According to r2SCAN+rVV10, Br5Pa2 [P2_1/m] has a dNN(Pa–Br) of 2.92 angstrom.
According to r2SCAN+rVV10, TlScIn2Br6 [R-3] has a dNN(Sc–Br) of 2.64 angstrom, a dNN(In–Br) of 3.22 angstrom and a dNN(Tl–Br) of 3.25 angstrom.
According to r2SCAN+U, F4MnSr [I4_1/a] has a dNN(Mn–F) of 2.04 angstrom and a dNN(Sr–F) of 2.47 angstrom.
According to r²SCAN, GaGdGe2O7 [P2_1/c] has a dNN(Ge–O) of 1.71 angstrom, a dNN(Ga–O) of 1.85 angstrom and a dNN(Gd–O) of 2.30 angstrom.
According to r²SCAN, AlGaLa [C2/m] has a dNN(Ga–Al) of 2.59 angstrom and a dNN(La–Ga) of 3.15 angstrom.
At the r²SCAN level, Fe2Mn [I4/mmm] shows a dNN(Fe–Fe) of 2.46 angstrom and a dNN(Mn–Fe) of 2.55 angstrom.
According to r²SCAN, As2CuLa2O2Ti [P-4m2] has a dNN(La–O) of 2.38 angstrom, a dNN(Cu–As) of 2.51 angstrom and a dNN(Ti–As) of 2.51 angstrom.
At the r2SCAN+rVV10 level, KLiPbS2 [C2/m] shows a dNN(Li–S) of 2.41 angstrom, a dNN(Pb–S) of 2.64 angstrom and a dNN(K–S) of 3.09 angstrom.
At the r²SCAN level, CaAlSn2 [I4/mmm] shows a dNN(Al–Sn) of 2.81 angstrom, a dNN(Sn–Sn) of 3.04 angstrom and a dNN(Ca–Sn) of 3.27 angstrom.
According to r²SCAN, Ag2ErSe4Tb [Cmm2] has a dNN(Ag–Se) of 2.71 angstrom, a dNN(Er–Se) of 2.83 angstrom and a dNN(Tb–Se) of 2.86 angstrom.
At the r2SCAN+rVV10 level, Fr4AgBr3 [Cmmm] shows a dNN(Fr–Br) of 3.67 angstrom and a dNN(Fr–Ag) of 3.73 angstrom.
According to r2SCAN+U, Rb2PaPuO6 [P4/mmm] has a dNN(Pu–O) of 2.14 angstrom, a dNN(Pa–O) of 2.17 angstrom and a dNN(Rb–O) of 3.03 angstrom.
According to r²SCAN, Ga3La2Ni4 [Cmce] has a dNN(Ni–Ga) of 2.45 angstrom and a dNN(La–Ni) of 2.70 angstrom.
According to r2SCAN+rVV10, CsKNbCl6 [P-31c] has a dNN(Nb–Cl) of 2.43 angstrom, a dNN(K–Cl) of 3.12 angstrom and a dNN(Cs–Cl) of 3.40 angstrom.
According to r²SCAN, Ca2Mn3CuGe4 [P-4m2] has a dNN(Cu–Ge) of 2.49 angstrom, a dNN(Mn–Ge) of 2.49 angstrom, a dNN(Ge–Ge) of 2.53 angstrom and a dNN(Ca–Ge) of 3.20 angstrom.
According to r²SCAN, Fe2NiPd [P4/mmm] has a dNN(Fe–Fe) of 2.59 angstrom and a dNN(Ni–Pd) of 2.59 angstrom.
According to r²SCAN, Ni2PtSn [Fm-3m] has a dNN(Ni–Pt) of 2.62 angstrom and a dNN(Ni–Sn) of 2.62 angstrom.
According to r2SCAN+rVV10, AmI2 [P2_1/c] has a dNN(Am–I) of 3.23 angstrom.
At the r2SCAN+U level, GaNp3O12Tl2 [P-1] shows a dNN(Np–O) of 1.90 angstrom, a dNN(Ga–O) of 1.94 angstrom and a dNN(Tl–O) of 2.72 angstrom.
At the r²SCAN level, Ni2Rh5Y2Zn [P4/mbm] shows a dNN(Ni–Rh) of 2.47 angstrom, a dNN(Y–Ni) of 2.58 angstrom and a dNN(Rh–Zn) of 2.72 angstrom.
At the r²SCAN level, MoN2Na4O2 [P-1] shows a dNN(Mo–N) of 1.79 angstrom, a dNN(Mo–O) of 1.87 angstrom, a dNN(Na–O) of 2.29 angstrom and a dNN(Na–N) of 2.40 angstrom.
According to r²SCAN, AgRaS3Yb [C2/m] has a dNN(Ag–S) of 2.61 angstrom, a dNN(Yb–S) of 2.75 angstrom and a dNN(Ra–S) of 3.13 angstrom.
At the r²SCAN level, Al9Pt2Sr3 [Immm] shows a dNN(Pt–Al) of 2.53 angstrom, a dNN(Al–Al) of 2.69 angstrom and a dNN(Sr–Al) of 3.24 angstrom.
At the r²SCAN level, Li2NdErSe4 [P2/m] shows a dNN(Li–Se) of 2.82 angstrom, a dNN(Er–Se) of 2.84 angstrom and a dNN(Nd–Se) of 2.93 angstrom.